Q: What does r2SCAN+rVV10 give for AgMo7Se16 [Cm]?
A: The volume of the conventional unit cell is 1014 Å³, the number of formula units Z is 2 and the volume per atom is 21.12 Å³.

Q: What does PBEsol give for BaAg2Al [Cmcm, #63]?
A: The unit cell volume (16 atoms) is 400.2 Å³ and the volume per atom is 25.01 Å³.

Task: estimate the PET-OMAD-S+D3(BJ) (machine-learned potential) result for Ga2Al3As2Sb3 [R3m].
Answer: cell volume (hexagonal axes) 767.6 Å³, number of atoms in the cell 30 and volume per atom 25.59 Å³

Q: What does r2SCAN+rVV10 give for TiNb2Te6 [C2/m, #12]?
A: The conventional cell volume is 490.5 Å³ and the number of atoms in the cell is 18.

Q: What does r²SCAN give for InGaPAs [R3m]?
A: The volume of the conventional unit cell (hexagonal axes) is 291.1 Å³, the number of formula units Z is 3 and the volume per atom is 24.26 Å³.

Task: estimate the MACE-MPA-0 (machine-learned potential) result for lithium niobate (LiNbO3) [Pm-3m, #221].
Answer: volume of the unit cell (Z = 1) 63.73 Å³

Task: estimate the r²SCAN result for TaMn2B4 [Immm, #71].
Answer: volume of the conventional unit cell (Z = 2) 123.3 Å³ and volume per atom 8.810 Å³

Task: estimate the HSE06 result for CsLiI2 [P4/nmm, #129].
Answer: volume of the conventional unit cell 340.7 Å³ and number of atoms in the cell 8